Q: What does r²SCANh give for SnHfO4 in Cmmm?
A: The cell volume is 147.1 Å³ and the number of atoms in the cell is 12.